Simulation summary

Compound, Space group, Case, Functional, Outer atoms move out from slab middle (O) [Å]
(001) orthorhombic LuBiO3 surface, No. 62, terminated by 2 O over O, DFT (r2SCAN), -0.16